Calculated properties

Crystal & Space group & Theory & Atomic volume [Å^3/atom] \\
\hline
CrRu & P63/mmc & r2SCAN & 12.6 \\